CaGaAl₂ (Pnma) by r²SCAN => elastic constant (C44) 25.5 GPa, elastic constant (C55) 45.3 GPa, elastic constant (C66) 43.2 GPa
Ni₂InGe (P2₁/m) by r²SCAN => elastic constant (C44) 58.8 GPa, elastic constant (C55) 35.6 GPa, elastic constant (C66) 71.2 GPa, elastic constant (C15) -11.3 GPa, elastic constant (C25) -17.1 GPa, elastic constant (C35) -3.8 GPa
inverse spinel NiMn₂O₄ (Imma) by r2SCAN+U => elastic constant (C44) 73.9 GPa, elastic constant (C55) 81.3 GPa, elastic constant (C66) 34.7 GPa
Ba₃Mg₇In₂ (P2/m) by r²SCAN => elastic constant (C11) 38.1 GPa, elastic constant (C12) 19.2 GPa, elastic constant (C13) 19.3 GPa, elastic constant (C22) 52.0 GPa, elastic constant (C23) 10.4 GPa, elastic constant (C33) 43.0 GPa
Nb₁₃In₂ (P-1) by r²SCAN => elastic constant (C44) 41.6 GPa, elastic constant (C55) 40.7 GPa, elastic constant (C66) 43.6 GPa, elastic constant (C14) -1.3 GPa, elastic constant (C15) -1.2 GPa, elastic constant (C16) -0.3 GPa
La₃Pt₄P₂ (C2/m) by r²SCAN => elastic constant (C11) 156 GPa, elastic constant (C12) 104 GPa, elastic constant (C13) 92.2 GPa, elastic constant (C22) 203 GPa, elastic constant (C23) 105 GPa, elastic constant (C33) 163 GPa
Pd₄Bi₃ (I4/mmm) by r²SCAN => elastic constant (C11) 127 GPa, elastic constant (C12) 104 GPa, elastic constant (C13) 91.0 GPa, elastic constant (C33) 153 GPa, elastic constant (C44) 18.9 GPa, elastic constant (C66) 33.4 GPa
DyMoO4F (P21/c) by r²SCAN => elastic constant (C44) 37.3 GPa, elastic constant (C55) 43.1 GPa, elastic constant (C66) 40.2 GPa, elastic constant (C15) -2.8 GPa, elastic constant (C25) 4.1 GPa, elastic constant (C35) -12.5 GPa